| compound | symmetry | theory | result |
|---|---|---|---|
| La2Ir5P2 | P4/mmm | r2SCAN meta-GGA | ρλ product along the least favorable axis 67.8 ×10⁻¹⁶ Ω m² |
| Sr16Mn8O29 | P1 | r²SCAN+U | 3d orbital population per Mn atom (occupied states) 4.9; VBM-referenced center of mass of the occupied Mn 3d partial DOS -3.49 eV; 2p orbital population per O atom (occupied states) 5.2; VBM-referenced center of mass of the occupied O 2p partial DOS -2.19 eV |